* CaRu<sub>0.25</sub>Sn<sub>0.75</sub>O<sub>3</sub> in Pnma, No. 62, disordered solid solution: DFT (r2SCAN) mixing energy 16.7 meV per atom, regular-solution coefficient of the mixing energy 0.445 eV per shared site, net spin moment m<sub>s</sub> 0.10 μB/atom, volumetric mass density 5.54 g cm⁻³, excess volume relative to Vegard's law 0.2 %
* LaScMgGa in F-43m: DFT (r2SCAN) nearest-neighbour La–Ga distance 3.16 Å, nearest-neighbour La–Mg distance 3.16 Å, nearest-neighbour Sc–Mg distance 3.16 Å
* Ag<sub>2</sub>CdGeSe<sub>2</sub>Te<sub>2</sub> in C2, No. 5: DFT (r2SCAN) computed band gap 0.26 eV
* CsVO2(SO4) in Pbcm: DFT (r2SCAN) O 2p PDOS per atom integrated over occupied states 4.8, O 2p-band center vs. VBM (occupied states) -2.53 eV